Calculated properties

Q: What does DFT (r2SCAN) give for BaGd2PdO5 (P4/mbm)?
A: The lattice vibrational entropy at 50 K is 20.7 J/(mol K), the lattice vibrational entropy at 100 K is 72.0 J/(mol K), the lattice vibrational entropy at 200 K is 164.7 J/(mol K), the lattice vibrational entropy at 298 K is 235.8 J/(mol K), the lattice vibrational entropy at 600 K is 378.0 J/(mol K) and the lattice vibrational entropy at 1000 K is 488.7 J/(mol K).